DFT results

Calculations on Li2O (Fm-3m) with PBE+D3(BJ) yield a unit-cell volume of 96.12 Å³ and a number of atoms in the cell of 12. With PET-MAD-S 1.6 (machine-learned potential), we obtain for Hf2Mo2CN3 (P-6m2) a unit-cell volume of 88.98 Å³, a number of atoms in the cell of 8 and a volume per atom of 11.12 Å³. With DFT (PBEsol), we obtain for AlAsO₄ (Cmmm) a unit-cell volume (12 atoms) of 110.0 Å³. With LAK, we obtain for SrScRu₂Ge₂ (P4mm) a unit-cell volume (6 atoms) of 130.2 Å³. Calculations on LiSrCuCl₅F (P1) with hybrid DFT (HSE06) yield a unit-cell volume of 196.0 Å³ and a number of formula units Z of 1. With DFT (PBE), we obtain for Nb2S5 (I4/mmm) a unit-cell volume (14 atoms) of 484.3 Å³ and a volume per atom of 34.59 Å³. With DFT (PBE), we obtain for Ti₂V₃Ga₃ (P6₃/mcm) a unit-cell volume (Z = 2) of 243.4 Å³. With hybrid DFT (HSE06), we obtain for BiBO₃ (P2₁/c) a unit-cell volume of 266.2 Å³ and a number of formula units Z of 4. Calculations on A15 V₃Ge (Pm3̄n) with hybrid DFT (HSE06) yield a unit-cell volume (8 atoms) of 105.0 Å³. With vdW-DF2, we obtain for Sc₄TaN₅ (Immm) a unit-cell volume (20 atoms) of 235.2 Å³. With DFT (PBE), we obtain for NbMoN₂ (P3̄m1) a unit-cell volume of 167.6 Å³ and a number of atoms in the cell of 16. Calculations on KZnSb (P6₃/mmc) with r2SCAN+rVV10 yield a unit-cell volume of 182.5 Å³ and a number of formula units Z of 2.